DFT results

When MgCN2 (space group Pnma) is calculated with r2SCAN+rVV10, the unit-cell volume (16 atoms) is 167.0 Å³. When CaGeSe2 (space group R-3m) is calculated with r²SCAN, the volume of the unit cell (hexagonal axes) is 294.9 Å³, the number of formula units Z is 3 and the volume per atom is 24.57 Å³. When Ba2SrCaSb2 (space group P-4m2) is calculated with HISS, the cell volume is 234.9 Å³, the number of formula units Z is 1 and the volume per atom is 39.16 Å³. We ran GGA-PBE on FeTaSe4 (space group Cmmm) (remark: not the ground state) and found that its volume of the conventional unit cell is 257.3 Å³ and its number of formula units Z is 2. When Zr3NbV4Ge4 (space group I4mm) is calculated with SOGGA, the unit cell volume is 382.7 Å³ and the number of formula units Z is 2. We ran r²SCAN on NbVCO (space group R3m) and found that its cell volume V (hexagonal axes, 12 atoms) is 124.9 Å³ and its volume per atom is 10.41 Å³. When Lu2C3N6 (space group C2/m) is calculated with optB88-vdW, the cell volume is 266.1 Å³ and the number of formula units Z is 2. We ran SevenNet-l3i5 (machine-learned potential) on Zr2Ir (space group I4/mcm) and found that its unit cell volume (Z = 4) is 245.3 Å³ and its volume per atom is 20.45 Å³. When Mo5Ni2 (space group C2/m) is calculated with r²SCAN, the volume of the unit cell (Z = 2) is 200.3 Å³. When tetragonal SrMoO4 is calculated with r2SCAN+rVV10, the unit cell volume is 344.8 Å³ and the number of atoms in the cell is 24. When Ba2ZnAs2 (space group Ibam) is calculated with r2SCAN+rVV10, the unit cell volume (20 atoms) is 604.0 Å³ and the volume per atom is 30.20 Å³. When Ta4B2O13 (space group P-1) is calculated with GGA-PBE, the conventional cell volume (19 atoms) is 279.9 Å³ and the volume per atom is 14.73 Å³. When Ti4CrN5 (space group I4/mmm) is calculated with r²SCAN (remark: not the ground state), the unit cell volume (20 atoms) is 187.5 Å³. We ran r²SCAN on CaMg2F6 (space group P42/mnm) and found that its unit-cell volume is 222.7 Å³ and its number of formula units Z is 2. We ran GFN1-xTB (tight binding) on delta-VN and found that its cell volume is 66.18 Å³, its number of formula units Z is 4 and its volume per atom is 8.273 Å³. We ran LDA on hexagonal WC (space group P-6m2) and found that its unit-cell volume is 20.26 Å³ and its number of atoms in the cell is 2. We ran r²SCAN on CaCeNb2O8 (space group I-4) and found that its volume of the conventional unit cell (Z = 2) is 303.4 Å³ and its volume per atom is 12.64 Å³. We ran MACE-MPA-0 (machine-learned potential) on HfZrAl6 (space group Cmcm) and found that its unit-cell volume is 545.0 Å³, its number of formula units Z is 4 and its volume per atom is 17.03 Å³. We ran r²SCAN on Cu3In2 (space group P-3m1) and found that its conventional cell volume is 83.29 Å³, its number of atoms in the cell is 5 and its volume per atom is 16.66 Å³. We ran r2SCAN+U on MgV2F6 (space group P-31m) and found that its unit cell volume (Z = 1) is 104.0 Å³. We ran OFR2 on VCo3B2 (space group P6/mmm) and found that its volume of the conventional unit cell (Z = 1) is 55.70 Å³. We ran PET-OMat-S (machine-learned potential) on CrWP8 (space group C2) and found that its volume of the unit cell (Z = 2) is 313.3 Å³. We ran HSE on CsNaLi2Te2 (space group P4mm) and found that its unit cell volume (6 atoms) is 196.4 Å³. We ran r²SCAN on Sc7Ti2TaN10 (space group P63/mmc) and found that its volume of the conventional unit cell (40 atoms) is 430.8 Å³.